When Cs3PbCd2Br9 (P-3m1) is calculated with r²SCAN+rVV10, the average QTAIM atomic volume of Cs is 41.1 Å3, the average QTAIM atomic volume of Pb is 23.4 Å3, the average QTAIM atomic volume of Cd is 16.6 Å3 and the average QTAIM atomic volume of Br is 39.0 Å3.

We ran HSE06 hybrid DFT on lithium hexafluoroaurate (R-3) and found that its ε_inf is 2.63, its refractive index is 1.62, its optical birefringence is 0.005, its normal-incidence reflectance below the band gap is 0.056 and its electronic polarizability αe is 8.15 Å³ per formula unit.

We ran r²SCAN+rVV10 on SrMo2O5(SeO3)2 (P-1) and found that its average frequency weighted by the Sr partial VDOS is 132 cm⁻¹, its average frequency weighted by the Mo partial VDOS is 275 cm⁻¹, its average frequency weighted by the Se partial VDOS is 260 cm⁻¹ and its average frequency weighted by the O partial VDOS is 444 cm⁻¹.

We ran r2SCAN meta-GGA on BaCoGa2 (Cmcm) and found that its density of electronic states at εF is 0.45 per eV per atom.

We ran r²SCAN+U on Na2CdUBr8 (P2/m) and found that its energy above the ground-state hull is 42 meV/atom and its theoretical density is 4.40 g/cm3.

When Sn4SeS3 (Cm) (Cm order with 40% unlike pairs) is calculated with r²SCAN+rVV10, the energy difference ΔE with respect to the Cm arrangement having 50% dissimilar-atom pairs is 0.092 meV/atom.

When YPd14Sb (P4/mmm) is calculated with r2SCAN meta-GGA, the intensity reflection coefficient at 450 nm is 53 %, the intensity reflection coefficient at 550 nm is 59 %, the intensity reflection coefficient at 633 nm is 63 % and the intensity reflection coefficient at 650 nm is 63 %.

We ran r2SCAN meta-GGA on AgSc(SO4)2 (C2/m) and found that its bulk/shear modulus ratio is 1.84, its vl is 4.31 km/s, its vt is 2.42 km/s, its average speed of sound is 2.69 km/s, its Debye characteristic temperature is 335 K and its minimal lattice thermal conductivity (k_min) is 0.89 W/m-K.

When Na2CoH2F8 (C2/m) is calculated with HSE06 hybrid DFT, the calculated energy band gap is 3.83 eV.

We ran r2SCAN meta-GGA on wurtz-stannite Li2CdGeO4 and found that its phonon cut-off frequency ν_max is 802 cm⁻¹, its zone-center wavenumber νLO of the highest longitudinal mode is 802 cm⁻¹, its mean phonon frequency is 385 cm⁻¹, its Debye temperature θD from the average phonon frequency is 738 K, its widest gap in the phonon density of states is 99 cm⁻¹ and its energy of zero-point lattice vibrations is 71.5 meV/atom.

We ran r²SCAN+rVV10 on C2H12Cl4N6Zn (P-1) and found that its m*_DOS (electrons) is 0.61 m0, its conduction band effective density of states Nc at 300 K is 1.2e+19 cm^-3, its energy of the next conduction band above the lowest one is 0.37 eV, its mh* is 2.8 m0, its mdh* is 7.2 m0 and its effective density of states at the valence band edge at 300 K is 4.8e+20 cm^-3.

When the (010) surface of InGaS2 (P21/m) (11.0 Å film) is calculated with HSE06 hybrid DFT, the surface ionization potential (IP) is 5.16 eV.